Task: estimate the r²SCAN result for Fe3 Rh1 Ti4 in P4/mmm, no. 123.
Answer: energy above the hull (EAH) 4 meV atom⁻¹, crystal binding energy relative to isolated atoms 5.16 eV/atom, N(EF) 0.44 per eV per atom, unrenormalised electronic heat capacity coefficient 8.32 mJ/(mol K²) and mass per unit volume 7.07 g/cm^3

Task: estimate the r²SCAN result for Co2 Pd2 Zr7 in Imm2, no. 44.
Answer: energy above the hull (EAH) 89 meV atom⁻¹, crystal binding energy relative to isolated atoms 5.52 eV/atom, N(EF) 0.90 per eV per atom, unrenormalised electronic heat capacity coefficient 23.4 mJ/(mol K²) and mass per unit volume 7.49 g/cm^3

Q: What does r²SCAN give for Au4 Ca1 Sc2 Zn1 in R-3m, no. 166?
A: The energy above the hull (EAH) is 96 meV atom⁻¹, the crystal binding energy relative to isolated atoms is 3.86 eV/atom, the N(EF) is 0.55 per eV per atom, the unrenormalised electronic heat capacity coefficient is 10.40 mJ/(mol K²), the mass per unit volume is 10.33 g/cm^3 and the formation energy per atom including spin-orbit coupling is -0.719 eV/atom.

Task: estimate the r²SCAN result for Cr1 Pt1 Zr2 in P4/mmm, no. 123.
Answer: energy above the hull (EAH) 172 meV atom⁻¹, crystal binding energy relative to isolated atoms 5.58 eV/atom, N(EF) 0.72 per eV per atom, unrenormalised electronic heat capacity coefficient 6.76 mJ/(mol K²), mass per unit volume 10.01 g/cm^3 and formation energy per atom including spin-orbit coupling -0.440 eV/atom

Q: What does r²SCAN give for Ca1 Mg5 Sr2 in I4/mmm, no. 139?
A: The energy above the hull (EAH) is 90 meV atom⁻¹, the crystal binding energy relative to isolated atoms is 1.80 eV/atom, the N(EF) is 0.78 per eV per atom, the unrenormalised electronic heat capacity coefficient is 14.64 mJ/(mol K²) and the mass per unit volume is 2.22 g/cm^3.

Q: What does r²SCAN give for Ge1 La2 Ni6 Zn1 in C2/m, no. 12?
A: The energy above the hull (EAH) is 74 meV atom⁻¹, the crystal binding energy relative to isolated atoms is 4.46 eV/atom, the N(EF) is 0.62 per eV per atom, the unrenormalised electronic heat capacity coefficient is 14.5 mJ/(mol K²) and the mass per unit volume is 7.64 g/cm^3.

Task: estimate the r²SCAN result for Al11 Ir1 Y1 in C2/m, no. 12.
Answer: energy above the hull (EAH) 75 meV atom⁻¹, crystal binding energy relative to isolated atoms 4.21 eV/atom, N(EF) 0.39 per eV per atom, unrenormalised electronic heat capacity coefficient 12.1 mJ/(mol K²), mass per unit volume 4.44 g/cm^3 and formation energy per atom including spin-orbit coupling -0.303 eV/atom

Task: estimate the r²SCAN result for B1 Fe2 Pd6 in Fm-3m, no. 225.
Answer: energy above the hull (EAH) 33 meV atom⁻¹, crystal binding energy relative to isolated atoms 4.63 eV/atom, N(EF) 0.29 per eV per atom, unrenormalised electronic heat capacity coefficient 6.21 mJ/(mol K²) and mass per unit volume 10.06 g/cm^3

Q: What does r²SCAN give for AgCu8Se6 in R-3?
A: The energy above the hull (EAH) is 62 meV atom⁻¹, the crystal binding energy relative to isolated atoms is 3.40 eV/atom, the N(EF) is 0.64 per eV per atom, the unrenormalised electronic heat capacity coefficient is 22.5 mJ/(mol K²) and the mass per unit volume is 6.51 g/cm^3.

Q: What does r²SCAN give for Au3 Pd2 Sn2 in C2/m, no. 12?
A: The energy above the hull (EAH) is 103 meV atom⁻¹, the crystal binding energy relative to isolated atoms is 3.75 eV/atom, the N(EF) is 0.31 per eV per atom, the unrenormalised electronic heat capacity coefficient is 5.11 mJ/(mol K²), the mass per unit volume is 13.54 g/cm^3 and the formation energy per atom including spin-orbit coupling is -0.181 eV/atom.

Q: What does r²SCAN give for Au6 Ba2 Bi1 Zn1 in C2/m, no. 12?
A: The energy above the hull (EAH) is 121 meV atom⁻¹, the crystal binding energy relative to isolated atoms is 3.34 eV/atom, the N(EF) is 0.32 per eV per atom, the unrenormalised electronic heat capacity coefficient is 7.6 mJ/(mol K²), the mass per unit volume is 10.95 g/cm^3 and the formation energy per atom including spin-orbit coupling is -0.485 eV/atom.

Task: estimate the r²SCAN result for Ag1 Ga3 in Pmm2, no. 25.
Answer: energy above the hull (EAH) 79 meV atom⁻¹, crystal binding energy relative to isolated atoms 2.77 eV/atom, N(EF) 0.28 per eV per atom, unrenormalised electronic heat capacity coefficient 2.68 mJ/(mol K²) and mass per unit volume 7.36 g/cm^3

Task: estimate the r²SCAN result for Y4Co2InGe4 in C2/m.
Answer: energy above the hull (EAH) 0.0 meV atom⁻¹, crystal binding energy relative to isolated atoms 4.76 eV/atom, N(EF) 0.31 per eV per atom, unrenormalised electronic heat capacity coefficient 7.9 mJ/(mol K²) and mass per unit volume 6.67 g/cm^3

Q: What does r²SCAN give for In1 Mg2 Pd8 in C2/m, no. 12?
A: The energy above the hull (EAH) is 18 meV atom⁻¹, the crystal binding energy relative to isolated atoms is 4.01 eV/atom, the N(EF) is 0.32 per eV per atom, the unrenormalised electronic heat capacity coefficient is 8.2 mJ/(mol K²) and the mass per unit volume is 9.85 g/cm^3.

Task: estimate the r²SCAN result for Ca1 F11 Nb2 in Ibam, no. 72.
Answer: energy above the hull (EAH) 15 meV atom⁻¹, crystal binding energy relative to isolated atoms 5.28 eV/atom, N(EF) 0.08 per eV per atom, unrenormalised electronic heat capacity coefficient 2.8 mJ/(mol K²) and mass per unit volume 3.63 g/cm^3

Task: estimate the r²SCAN+rVV10 result for Nb2 S6 Ti1 in C2/m, no. 12.
Answer: energy above the hull (EAH) 32 meV atom⁻¹, crystal binding energy relative to isolated atoms 5.39 eV/atom, N(EF) 0.49 per eV per atom, unrenormalised electronic heat capacity coefficient 10.44 mJ/(mol K²) and mass per unit volume 4.06 g/cm^3

Q: What does r²SCAN give for Cu2 Pd1 Y3 in P4/mmm, no. 123?
A: The energy above the hull (EAH) is 34 meV atom⁻¹, the crystal binding energy relative to isolated atoms is 4.48 eV/atom, the N(EF) is 0.68 per eV per atom, the unrenormalised electronic heat capacity coefficient is 9.66 mJ/(mol K²) and the mass per unit volume is 6.60 g/cm^3.

Task: estimate the r²SCAN result for hexagonal MgB2.
Answer: energy above the hull (EAH) 0.0 meV atom⁻¹, crystal binding energy relative to isolated atoms 4.88 eV/atom, N(EF) 0.22 per eV per atom, unrenormalised electronic heat capacity coefficient 1.53 mJ/(mol K²) and mass per unit volume 2.66 g/cm^3
As measured, it has a cohesive energy of 323.3 kcal/mol (derived from the formation enthalpy), a Sommerfeld coefficient of 2.7 mJ/(mol K²) (normal state, from fields up to 16 T, specific heat) and a density of 2.62 g/cm³ (AlB2 type, powder, directly measured).

Q: What does r²SCAN give for P2 Ti1 V1 in P-3m1, no. 164?
A: The energy above the hull (EAH) is 46 meV atom⁻¹, the crystal binding energy relative to isolated atoms is 5.10 eV/atom, the N(EF) is 0.55 per eV per atom, the unrenormalised electronic heat capacity coefficient is 5.16 mJ/(mol K²) and the mass per unit volume is 4.41 g/cm^3.

Task: estimate the r²SCAN result for Sr2Ir3ZnGe4 in P-4m2.
Answer: energy above the hull (EAH) 106 meV atom⁻¹, crystal binding energy relative to isolated atoms 4.74 eV/atom, N(EF) 0.59 per eV per atom, unrenormalised electronic heat capacity coefficient 13.9 mJ/(mol K²), mass per unit volume 9.61 g/cm^3 and formation energy per atom including spin-orbit coupling -0.534 eV/atom

Q: What does r²SCAN give for Ga3 Mg5 in I4/mcm, no. 140?
A: The energy above the hull (EAH) is 29 meV atom⁻¹, the crystal binding energy relative to isolated atoms is 2.26 eV/atom, the N(EF) is 0.33 per eV per atom, the unrenormalised electronic heat capacity coefficient is 6.24 mJ/(mol K²) and the mass per unit volume is 3.42 g/cm^3.

Task: estimate the r²SCAN result for Al1 Co1 Rh1 Zn1 in F-43m, no. 216.
Answer: energy above the hull (EAH) 86 meV atom⁻¹, crystal binding energy relative to isolated atoms 4.33 eV/atom, N(EF) 0.25 per eV per atom, unrenormalised electronic heat capacity coefficient 2.36 mJ/(mol K²) and mass per unit volume 8.36 g/cm^3

Task: estimate the r²SCAN result for Al1 In1 Sc1 in P-6m2, no. 187.
Answer: energy above the hull (EAH) 86 meV atom⁻¹, crystal binding energy relative to isolated atoms 3.75 eV/atom, N(EF) 0.39 per eV per atom, unrenormalised electronic heat capacity coefficient 2.76 mJ/(mol K²) and mass per unit volume 5.08 g/cm^3

Q: What does r²SCAN give for Hf3 Sn1 V8 in P3m1, no. 156?
A: The energy above the hull (EAH) is 89 meV atom⁻¹, the crystal binding energy relative to isolated atoms is 5.00 eV/atom, the N(EF) is 1.02 per eV per atom, the unrenormalised electronic heat capacity coefficient is 28.7 mJ/(mol K²), the mass per unit volume is 8.93 g/cm^3 and the formation energy per atom including spin-orbit coupling is -0.022 eV/atom.